Simulation summary

Formula, Space group, System, Functional, Theoretical bandgap [eV]
NbRhNi(010), Amm2, 7.2 Å thick layer, HSE, 0.0